According to r2SCAN+rVV10, amorphous Si59N36C5 at 2.618 g/cm³ (remark: a learned potential made the glass) has a vibrational entropy at 300 K of 1.60 k_B per atom and a zero-point energy of 91.5 meV/atom.

At the r2SCAN+rVV10 level, an amorphous solid of 51.0% B2O3, 40.0% BaO, 9.0% Al2O3 by moles (remark: a learned potential made the glass) shows a vibrational entropy at 300 K of 2.07 k_B per atom and a zero-point energy of 106 meV/atom.

At the r2SCAN+rVV10 level, B–N–H glass (46 at.% B, 27 at.% N and 27 at.% H, 2.744 g/cc) (remark: a learned potential made the glass; the glass is under strong stress) shows a vibrational entropy at 300 K of 0.523 k_B per atom and a zero-point energy of 195 meV/atom.

According to r2SCAN+rVV10, amorphous Si83Zr9Al8 oxide (remark: a learned potential made the glass; the cells have voids) has a vibrational entropy at 300 K of 1.76 k_B per atom and a zero-point energy of 101 meV/atom.

According to r²SCAN, B₂₄Co₆₇Si₉ glass (remark: a learned potential made the glass) has a vibrational entropy at 300 K of 2.75 k_B per atom and a zero-point energy of 54.6 meV/atom.

At the r2SCAN+rVV10 level, Zr₀.₃₅Te₀.₆₅O₂ glass (remark: a learned potential made the glass) shows a vibrational entropy at 300 K of 2.69 k_B per atom and a zero-point energy of 63.9 meV/atom.

At the r²SCAN level, B₃₅Fe₅₆P₉ glass (remark: a learned potential made the glass) shows a vibrational entropy at 300 K of 2.57 k_B per atom and a zero-point energy of 61.8 meV/atom.

According to r2SCAN+rVV10, Si₀.₉₃N₀.₀₇ glass (2.479 g/cc) (remark: a learned potential made the glass) has a vibrational entropy at 300 K of 2.35 k_B per atom and a zero-point energy of 64.2 meV/atom.

According to r2SCAN+rVV10, Sn₀.₅₁In₀.₂₃Hf₀.₁₇Zn₀.₀₉O₁.₇₉₅ glass (remark: a learned potential made the glass) has a vibrational entropy at 300 K of 2.49 k_B per atom and a zero-point energy of 66.0 meV/atom.

According to r2SCAN+rVV10, Si–C–H glass (25 at.% Si, 52 at.% C and 23 at.% H, 2.574 g/cc) (remark: a learned potential made the glass) has a vibrational entropy at 300 K of 0.904 k_B per atom and a zero-point energy of 165 meV/atom.

At the r2SCAN+rVV10 level, Zn₀.₇₈In₀.₂₂O₁.₁₁ glass (remark: a learned potential made the glass) shows a vibrational entropy at 300 K of 2.86 k_B per atom and a zero-point energy of 57.2 meV/atom.

At the r²SCAN level, Fe₁₈Mg₅₄Ni₇Ti₂₁ glass (remark: a learned potential made the glass; the alloy has partly unmixed) shows a vibrational entropy at 300 K of 3.76 k_B per atom and a zero-point energy of 34.7 meV/atom.

At the r2SCAN+rVV10 level, SiZrAlOxNy glass (Si:Zr:Al = 72:21:7, O:N = 28:72) (remark: a learned potential made the glass) shows a vibrational entropy at 300 K of 1.52 k_B per atom and a zero-point energy of 101 meV/atom.

According to r2SCAN+rVV10, amorphous In90W10 oxide (remark: a learned potential made the glass) has a vibrational entropy at 300 K of 2.68 k_B per atom and a zero-point energy of 62.0 meV/atom.

According to r²SCAN, B₁₅Fe₈₅ glass (remark: a learned potential made the glass) has a vibrational entropy at 300 K of 3.15 k_B per atom and a zero-point energy of 45.7 meV/atom.

At the r²SCAN level, C₇Fe₈₃P₁₀ glass (remark: a learned potential made the glass; some cells are partly ordered) shows a vibrational entropy at 300 K of 3.28 k_B per atom and a zero-point energy of 42.6 meV/atom.